DFT results

Formula & Method & Unit-cell volume [Å³] & Number of formula units Z & Volume per atom [Å³] \\
\hline
rock-salt calcium telluride & r²SCAN+rVV10 & 255.8 & 4 & 31.97 \\